Simulation summary

At the revPBE+D3 level, CaF2 (Fm-3m) shows a highest phonon at Γ with LO-TO splitting of 454 cm⁻¹ and a LO phonon at Γ of 454 cm⁻¹. Experiment gives it a zone-centre LO phonon of 479 cm⁻¹. According to BLYP, AuPSr2 (Fm-3m, #225) has a hole mass (harmonic mean over directions) of 0.217 m_e, a shear modulus (Hill average) of 27.48 GPa, a Young's modulus (Hill average) of 69.18 GPa, an elastic constant C11 of 109.9 GPa and an elastic constant C12 of 16.79 GPa. According to r2SCAN meta-GGA, B4Co2Ir2La (P-4, #81) has a bulk modulus of 217 GPa. According to r2SCAN meta-GGA, LaO6TaTi (C2, #5) has an energy above hull of 16 meV/atom, a cohesive energy of 7.20 eV/atom, a density of 6.49 g/cm³ and a formation energy with spin-orbit coupling of -3.460 eV/atom. At the r2SCAN with spin–orbit coupling level, holes in CaPdF4 (I4/mcm) (remark: The undoped crystal's own electrons and holes change the coefficient by 10 μV/K or more up to 10¹⁹ per cm³ at 900 K, and the second set's often at heavier doping and lower temperature too. Those values, of which some even have their sign reversed, hang on the gap, and on giving electrons and holes the same relaxation time. r2SCAN usually makes a gap too narrow. HSE06 gives these bands a gap of 3.42 eV; The holes are so heavy that they may hop rather than move in bands, which the calculation assumes) shows a Seebeck coefficient at 900 K (doping 1e+18 per cm³) of -178 μV/K, a Seebeck coefficient at 900 K (doping 1e+19 per cm³) of 636 μV/K, a Seebeck coefficient at 900 K (doping 1e+20 per cm³) of 464 μV/K and a Seebeck coefficient at 900 K (doping 1e+21 per cm³) of 263 μV/K. At the r2SCAN with HSE06 band edges level, a vacancy on the O sublattice in MgNa2O12Si5 (P2/c, #13) (Wyckoff position 4g (0.32, 0.02, 0.62)) shows an emission width at 300 K (hole capture at charge -1) of 0.82 eV. According to r2SCAN+rVV10 shifted to the HSE06 gap, Br3Cl2IK6 (C2/m, #12) has a refractive index at long wavelengths of 1.62, an electronic permittivity of 2.61, a refractive index at 589 nm of 1.64, a birefringence at long wavelengths of 0.001, a birefringence at 589 nm of 0.001 and a Abbe number of 37. At the r2SCAN meta-GGA level, a Ta3Al electrode on a-ZrO2 (remark: a learned potential made the glass) shows a work function of the parted electrode of 4.105 eV and a unrelaxed work of separation of 2.759 J/m². At the r2SCAN meta-GGA level, RbAu(SeO4)2 (C2/m) (at 300 K) shows a lattice thermal conductivity within one 100 nm grain (a) of 0.57 W/(m K) and a lattice thermal conductivity within one 100 nm grain (c) of 0.37 W/(m K). According to r2SCAN meta-GGA, Pb2MgTeO8 (Cmmm) has a computed least direct gap with spin-orbit coupling of 0.50 eV. At the r2SCAN meta-GGA level, Gd2O5Se2Zr2 (I4/mmm, #139) shows an energy above hull of 25 meV/atom, a cohesive energy of 6.78 eV/atom and a density of 6.27 g/cm³. According to r2SCAN meta-GGA, Ge3Ir5La2 (Ibam, #72) has a reflectance (450 nm) of 45 %, a reflectance (550 nm) of 49 %, a reflectance (633 nm) of 55 % and a reflectance (650 nm) of 55 %. According to r2SCAN meta-GGA, BaO8SiV2 (P-3, #147) has an elastic constant (C11) of 91.2 GPa, an elastic constant (C12) of -9.9 GPa, an elastic constant (C13) of 32.2 GPa, an elastic constant (C33) of 97.0 GPa, an elastic constant (C44) of 48.4 GPa and an elastic constant (C14) of 4.4 GPa. At the r2SCAN meta-GGA level, FeSe5Th2 (C2/c, #15) (T/K = 300) shows a cubic forces at classical thermal displacements percent of harmonic of 17, a four phonon percent of heat carrying phonons scattering of 6 and a tunnelling percent of conductivity of 16. According to HSE06 hybrid DFT, Cl8H2LiPu (P-1, #2) has a computed band gap of 2.35 eV. At the r2SCAN meta-GGA level, IrNiSi4 (R-3m, #166) shows a lattice constant a of 3.911 Å, a lattice constant c of 19.25 Å, a density of 7.097 g/cm³ and a mean distance to the nearest neighbour of 2.362 Å.